Calculated properties

## Lu3Ni6Si2 in Im-3m, no. 229
r2SCAN results
mean Bader basin volume (Lu): 15.1 Å³
mean Bader basin volume (Ni): 13.3 Å³
mean Bader basin volume (Si): 16.1 Å³

## NiFe2S4 in Fd-3m, no. 227
r2SCAN results
field gradient Vzz (Ni): -0.36 ×10²¹ V/m²
field gradient's asymmetry (Ni): 0.00
quadrupole coupling size (Ni): 1.41 MHz
highest NQR line (Ni): 0.704 MHz
field gradient Vzz (Fe): -5.95 ×10²¹ V/m²
field gradient's asymmetry (Fe): 0.26

## Cu3Mg3(AsO4)4 in P21/c, no. 14
r2SCAN results
electron effective mass: 7.40 m_e

## CsNaBi in P-1, no. 2
r²SCAN+rVV10 results
electron density of states mass: 0.35 m_e
effective density of conduction states at 300 K: 5.2e+18 per cm³
distance to the next conduction band: 1.46 eV
hole mass: 1.3 m_e
hole density of states mass: 2.6 m_e
effective density of valence states at 300 K: 1e+20 per cm³

## Rb2CdF2I2 in I4/mmm, -1% biaxial strain in the (001) plane
PBEsol results
remark: without LO-TO splitting
highest zone-center phonon: 222 cm-1

## B20 RuGe in P213, +2% uniaxial strain along [111]
BEEF-vdW results
lowest optical phonon at the zone centre (negative if imaginary): 113.9 cm⁻¹

## rubidium vanadyl phosphate in P212121, no. 19
r²SCAN+U results
shear modulus: 18.4 GPa
Young's modulus: 47.6 GPa
Poisson ratio: 0.29
density: 3.26 g/cm³
hydrostatic bulk modulus: 37.5 GPa
universal anisotropy index: 1.1

## MgAtBr in C2/m, no. 12
r²SCAN+rVV10 results
electron effective mass: 0.23 m_e

## CoFeP4O12 in C2/c
r²SCAN+U results
bulk over shear modulus: 2.11
longitudinal sound speed: 5.73 km/s
transverse sound speed: 3.09 km/s
mean sound speed: 3.45 km/s
Debye temperature: 448 K
minimum lattice thermal conductivity: 1.3 W/(m K)

## TiTa3In2C2 in P3m1, no. 156
r2SCAN results
calculated band gap: 0.00 eV

## rokühnite (FeCl2·2H2O), (010)-oriented surface, top layer 2 H, then O and FeCl2, from the bulk band edges
r²SCAN+U+rVV10 results
surface electron affinity: 1.69 eV

## cubic rubidium tetrahydroborate in F-43m, no. 216
r²SCAN with spin–orbit coupling results
valence split off energy: 0.010 eV
valence spin splitting: 0.00 meV
conduction spin splitting: 0.00 meV

## LiLa2AuO2S2 in P-4m2, no. 115
r2SCAN results
formation energy: -2.46 eV/atom

## Y3AlO6 in Cmc21, no. 36, N-for-O substitution, site 4a at 0 0.45 0.71, in the growth that favours it most
r²SCAN with HSE06 band edges results
formation energy with Fermi level at valence band top (charge +3): -1.50 eV
formation energy with Fermi level at valence band top (charge 0): 2.17 eV
formation energy with Fermi level at valence band top (charge -1): 4.32 eV

## ordered Sr0.5Ca2.5Mg2 in P4/mmm, no. 123
r2SCAN results
unscreened plasma energy of free electrons: 4.54 eV
least unscreened plasma energy over polarisations: 3.99 eV
lowest plasmon: 9.23 eV
plasmonic quality −ε1/ε2 at 633 nm: 0.90
sunlight absorbed by an opaque piece: 29 %
daylight through a 10 nm film: 49 %

## YIr2In5 in Immm, no. 71
r2SCAN results
plasma frequency: 4.13 eV
rms Fermi velocity: 6.28 ×10⁵ m/s
resistivity times mean free path: 19.2 ×10⁻¹⁶ Ω m²
lowest plasma frequency: 3.76 eV
highest plasma frequency: 4.71 eV
resistivity times mean free path along best axis: 14.7 ×10⁻¹⁶ Ω m²